Formula & System & Functional & Curie temperature T$_{C}$ in the mean-field approximation (linear-response method) [K] \\
\hline
alpha-manganese arsenide & transition: Curie & r2SCAN linear response, mean field & 783 \\
D03 Co$_{3}$Fe & transition: Curie & r2SCAN linear response, mean field & 2765 \\